Formula & Symmetry & Functional & Result \\
\hline
Pd4Ge & Cmmm & DFT-r2SCAN & first-neighbor distance r(Pd–Ge) 2.47 Å \\
PrRhC2 & Amm2 & DFT-r2SCAN & C–C nearest-neighbor distance 1.34 Å; first-neighbor distance r(Rh–C) 2.10 Å; first-neighbor distance r(Pr–C) 2.81 Å \\
FeVTe4 & C2/m & r2SCAN+rVV10 & first-neighbor distance r(Fe–Te) 2.63 Å; first-neighbor distance r(V–Te) 2.70 Å \\
SrNi4SbAs2 & P4/mmm & DFT-r2SCAN & first-neighbor distance r(Ni–As) 2.31 Å; first-neighbor distance r(Ni–Sb) 2.54 Å; first-neighbor distance r(Sr–As) 3.29 Å \\
Cs3InAs2 & Ibam & r2SCAN+rVV10 & first-neighbor distance r(In–As) 2.74 Å; first-neighbor distance r(Cs–As) 3.57 Å \\
LaCePd6 & P4/mmm & DFT-r2SCAN & first-neighbor distance r(Ce–Pd) 2.91 Å; Pd–Pd nearest-neighbor distance 2.91 Å; first-neighbor distance r(La–Pd) 2.95 Å \\
ordered Zr0.5Ti0.5Ag2 & P4/mmm & DFT-r2SCAN & Ag–Ag nearest-neighbor distance 2.84 Å; first-neighbor distance r(Ti–Ag) 2.85 Å; first-neighbor distance r(Zr–Ag) 2.94 Å \\
CsAuBr2Cl & I4/mmm & r2SCAN+rVV10 & first-neighbor distance r(Au–Cl) 2.32 Å; first-neighbor distance r(Au–Br) 2.49 Å; first-neighbor distance r(Cs–Br) 3.84 Å \\
TiIr2Pd & P4/mmm & DFT-r2SCAN & first-neighbor distance r(Ir–Pd) 2.72 Å; first-neighbor distance r(Ti–Ir) 2.72 Å \\
Cs3Np2Cl9 & R-3c & r2SCAN+U & first-neighbor distance r(Np–Cl) 2.67 Å; first-neighbor distance r(Cs–Cl) 3.69 Å \\
Ag3GaAl4 & Pmn2_1 & DFT-r2SCAN & first-neighbor distance r(Ag–Al) 2.62 Å; first-neighbor distance r(Ga–Al) 2.72 Å \\
La3RhSn & Pnma & DFT-r2SCAN & first-neighbor distance r(La–Rh) 2.62 Å; first-neighbor distance r(La–Sn) 3.40 Å \\